DFT results

Cs3AgSe (space group P21/m) was studied in r2SCAN+rVV10, where its density of states effective mass for electrons equals 0.86 mₑ, its NC (300 K) equals 2e+19 cm^-3, its energy separation between the two lowest conduction bands equals 0.59 eV, its hole effective mass equals 1.2 mₑ, its density-of-states mass md* for holes equals 1.3 mₑ and its VB effective density of states at 300 K equals 3.7e+19 cm^-3.
Within DFT-r2SCAN, CaCu2 (space group Imma) is found to have an ε2^inter(0.5 eV) of 46, an ε2^inter(0.75 eV) of 44, an ε2^inter(1 eV) of 25, an ε2^inter(1.25 eV) of 21, an ε2^inter(1.5 eV) of 20 and an ε2^inter(2 eV) of 16.
A neutral In vacancy defect in InAlSb2 (space group I-42d) (in the indium-rich limit) was studied in r2SCAN+rVV10, where its unrelaxed formation energy E_f equals 3.44 eV.
Within r2SCAN+rVV10, C9H14N4O (space group P-1) is found to have a C11 of 23.2 GPa, a C12 of 10.3 GPa, a C13 of 11.7 GPa, a C22 of 17.0 GPa, a C23 of 10.3 GPa and a C33 of 39.0 GPa.
Within DFT-r2SCAN, Sc4FeZn (space group C2/c) is found to have a ΔEf of -0.09 eV per atom.
a-Co57B32P11 was studied in DFT-r2SCAN (remark: a learned potential made the glass), where its density ρ equals 7.42 g/cm3.
a (01-12)-oriented CoSn(BO3)2 surface (space group R-3) (a half-occupied layer of O termination above a half-occupied layer of B2O2, a half-occupied layer of O and CoSn) was studied in r2SCAN+U, where its unoccupied surface-state depth (Ec − Ess) equals 0.10 eV and its average surface stress (fxx + fyy)/2 (positive in tension) equals 1.3 N/m.
Within DFT-PBEsol, a thin (0001)-oriented layer of Ca3Mg4Y2 (≈10-Å-thick layer with the outermost Ca substituted by Sr, indices in the ordered crystal's lattice basis) is found to have a density of states within about 0.2 eV of the Fermi energy of 1.046 states/eV per atom.
galaxite (manganese aluminate) was studied in HSE06+D3 (remark: D3 may have made this false), where its theoretical band-gap energy equals 4.71 eV.
Mg on Al's site in Al4GeO8 (space group C2/m) (site 4i at 0.24 0 0.64) was studied in DFT-HSE06 (remark: further charges may be stable), where its E(1-/0) - E_VBM equals 0.92 eV and its E_CBM - E(1-/0) equals 5.03 eV.
Within DFT-r2SCAN, La2Ir5Si4 (space group Fmmm) is found to have an ε2^inter(0.5 eV) of 70, an ε2^inter(0.75 eV) of 23, an ε2^inter(1 eV) of 15, an ε2^inter(1.25 eV) of 13, an ε2^inter(1.5 eV) of 11 and an ε2^inter(2 eV) of 13.
Within r2SCAN+rVV10, Ca5MnSe6 (space group C2/m) is found to have a convex hull distance ΔE_hull of 33 meV atom⁻¹, a cohesive energy of 4.63 eV per atom and a density ρ of 4.07 g/cm3.
Within r2SCAN+rVV10 with HSE06 band edges, Fm-3m CaO(100) on Fm-3m BaTe(100) is found to have a VBO (CaO relative to BaTe) of -1.88 eV and a CBO (CaO relative to BaTe) of 1.39 eV.
Within r2SCAN+rVV10, AlSnAsO4 (space group R3m) is found to have a total magnetic moment per atom of 0.00 μ_B/atom.
V5Ru4Rh (space group P4/mmm) was studied in DFT-r2SCAN, where its n(V 3d) per atom summed over filled states equals 3.8, its band center ε_3d − EF of occupied V states equals -2.60 eV, its n(Ru 4d) per atom summed over filled states equals 7.3, its band center ε_4d − EF of occupied Ru states equals -3.57 eV, its n(Rh 4d) per atom summed over filled states equals 8.3 and its band center ε_4d − EF of occupied Rh states equals -3.57 eV.
GeSi5C6 (space group R3) was studied in DFT-r2SCAN, where its lowest q = 0 optical phonon frequency ν_opt (minus sign if imaginary) equals 231.8 1/cm, its mean high-frequency relative permittivity equals 6.764, its isotropically averaged refractive index n(λ → ∞) equals 2.601 and its Δn (ne − no) equals 0.061.